ZrNi2Zn3 (P6/mmm), neutral Zr-on-Zn antisite, 36-atom cell, from the pure elements
functional: MACE-MPA-0 (machine-learned potential)
remark: doubtful: the cell, or its vacuum, may be too small for this result
formation energy E_f: 0.0 eV

BiO₆PtSb (P3̄1c, No. 163)
functional: r²SCAN
modulus of elasticity in shear: 65.0 GPa
tensile modulus: 171 GPa
Poisson's ratio: 0.32
ρ: 8.59 g/cc
bulk modulus under hydrostatic loading: 147 GPa
universal elastic anisotropy index: 0.50

B₂GeO₆Sr (R3̄, No. 148)
functional: r²SCAN
distance between the nearest boron and oxygen atoms: 1.38 Å
distance between the nearest germanium and oxygen atoms: 1.89 Å
distance between the nearest strontium and oxygen atoms: 2.53 Å

Na₅Sb(001) slab (Pmmn, No. 59)
functional: r²SCAN
surface energy γ: 0.2 J/m²

P213 CoSi(110) on F-43m CdSe(110)
functional: r2SCAN+rVV10 with HSE06 band edges
remark: this method failed a lab check: a barrier's change between two metals on one substrate
n-type SBH: -0.340 eV
p-type SBH: 1.73 eV

C₄F₄S₃ (P1̄, No. 2)
functional: HSE06+D3(BJ)
ΔH_f: -0.5 eV per atom

CoAl on GaAs(110)
functional: r2SCAN with HSE06 band edges
remark: this method failed a lab check: a barrier's change between two contacts on one III–V crystal; this method failed a lab check: a barrier's change between two nitrides or other such compounds on Si or Ge
n-type SBH: 0.491 eV
p-type SBH: 0.735 eV
lab value: CoAl on GaAs: Schottky barrier for electrons 0.76 eV (n-type)

Ag2GaAl2 (R-3m)
functional: r²SCAN
density of states at the Fermi level: 0.25 per eV per atom

Te₈Ti₃Zr (R3̄m, No. 166)
functional: HSE06+D3(BJ)
volume: 26 Å³ per atom

Rh2TaAl (I4/mmm)
functional: r²SCAN
distance between the nearest rhodium and aluminum atoms: 2.71 Å
distance between the nearest rhodium and tantalum atoms: 2.71 Å

alpha-copper gallium oxide
functional: r²SCAN
a-axis CTE at 300 K: 8.9 ×10⁻⁶ K⁻¹
thermal expansion coefficient along the b axis at 300 K: 8.9 ×10⁻⁶ K⁻¹
linear thermal expansion coefficient along the c axis at 300 K: 2.7 ×10⁻⁶ K⁻¹

IrRh₂ (P3̄m1, No. 164)
functional: r²SCAN
density of states at the Fermi level: 1.05 per eV per atom

CrGa₂Hf₆Mn₃N₂ (Imma, No. 74)
functional: r²SCAN
modulus of elasticity in shear: 108 GPa
tensile modulus: 258 GPa

Ir₂MgRu (P4/mmm, No. 123)
functional: r²SCAN
modulus of elasticity in shear: 136 GPa
tensile modulus: 339 GPa
Poisson's ratio: 0.25
ρ: 14.6 g/cc
bulk modulus under hydrostatic loading: 223 GPa
universal elastic anisotropy index: 0.41

Sb₂Se₂Te (R3̄m, No. 166)
functional: HSE06+D3(BJ)
computed largest E_g near the Fermi energy: 0.723 eV
computed HOMO-LUMO energy gap ΔE_HL: 0.723 eV

Ru (ruthenium) (Fmm2, No. 42)
functional: r²SCAN
reflectance at 450 nm: 75 %
reflectance at 550 nm: 73 %
reflectance at 633 nm: 75 %
reflectance at 650 nm: 74 %

Al₂O₃ (alumina) (Pnnm, No. 58)
functional: PBEsol
lowest zone-center optical phonon frequency (negative if imaginary): 52.85 cm^-1

SeTi₃ (Pm3̄n, No. 223)
functional: r²SCAN
remark: the magnetic order is undecided
maximum on-site magnetic moment: 0.21 μB
saturation magnetisation μ_0M_s: 0.00 T
magnitude of the spin polarization at the Fermi level: 0.00 %
magnetic energy difference ΔE = E_other − E_FM (lowest-energy other order): -2 meV per magnetic atom

HfPdZr (I4mm, No. 107)
functional: r²SCAN
imaginary part of the dielectric constant due to interband transitions at 0.5 eV: 29
imaginary part of the dielectric constant due to interband transitions at 0.75 eV: 35
imaginary part of the dielectric constant due to interband transitions at 1 eV: 36
imaginary part of the dielectric constant due to interband transitions at 1.25 eV: 28
imaginary part of the dielectric constant due to interband transitions at 1.5 eV: 26
imaginary part of the dielectric constant due to interband transitions at 2 eV: 31

BiInIrO₆ (P3̄1c, No. 163)
functional: r²SCAN
remark: without LO-TO splitting
ω_max(Γ): 660 cm^-1

Ag₂Mg₈Pd (C2/m, No. 12)
functional: r²SCAN
wavelength of the dip in R(λ): 740 nm
reflectance at the dip minimum: 70 %

Mn₃Nb₅ (P4/mmm, No. 123)
functional: r²SCAN
imaginary part of the dielectric constant due to interband transitions at 3 eV: 23
imaginary part of the dielectric constant due to interband transitions at 5 eV: 16

Au₂F₈Mg (C2/m, No. 12), -1.5% equibiaxial strain in (001)
functional: rVV10
strain energy per atom: 2.744 meV per atom
direction-averaged in-plane stress σ_ip (positive for tension): -2.165 GPa

Ta3Al2C (P4132), (110) surface
functional: r²SCAN
E_ad of H using r²SCAN: -1.301 eV

antiperovskite CSnY₃
functional: PBEsol with spin–orbit coupling
ħω_max: 63 meV

AlMg₆Y (Amm2, No. 38)
functional: r²SCAN
energy width ΔE of the hyperbolic window: 0.00 eV
⟨ε_2^inter⟩ (800–2500 nm): 57

Cs₂IrO₁₂Pa₃ (C2/m, No. 12)
functional: r2SCAN shifted to the HSE06 gap
zero-frequency electronic refractive index: 2.25
high-frequency dielectric constant: 5.05
real refractive index (589 nm): 2.31
long-wavelength birefringence: 0.206
birefringence at a wavelength of 589 nm: 0.449
threshold energy for direct absorption of 1 per micrometer: 1.21 eV

Ta2Ir (I4/mmm), -1% uniaxial strain along [001]
functional: LDA
near-Fermi-level density of states (DOS, window half-width ≈ 0.2 eV): 1.003 states/eV per atom
mean magnitude of the group velocity on the Fermi surface: 3.471 10⁵ m/s

Mo₃O₈Zn₂ (P6₃mc, No. 186)
functional: r²SCAN
one-dimensional root-mean-square displacement of oxygen at 0 K: 5.1 pm
one-dimensional root-mean-square displacement of oxygen at 300 K: 7.0 pm
one-dimensional root-mean-square displacement of zinc at 0 K: 4.0 pm
one-dimensional root-mean-square displacement of zinc at 300 K: 7.2 pm
one-dimensional root-mean-square displacement of molybdenum at 0 K: 3.0 pm
one-dimensional root-mean-square displacement of molybdenum at 300 K: 5.4 pm

Ga₂PtSc₂ (P4/mbm, No. 127)
functional: r²SCAN
volume: 18 Å³ per atom

FPSi (R3m, No. 160)
functional: r2SCAN+rVV10
strain ε of the layer when freed from the bulk: 0.0 %
bulk layer spacing d: 5.33 Å
shortest interlayer contact: 3.45 Å

BaGa₂O₄ (barium gallate) (Cmc2₁, No. 36), (130) surface plane, top layer O (out of GaO), then Ga (out of GaO) and Ba
functional: r²SCAN
E − E_VBM of occupied surface states: 0.31 eV
onset of empty surface states below the bulk CB edge: 0.14 eV
isotropic surface stress f (tensile positive): 0.1 N/m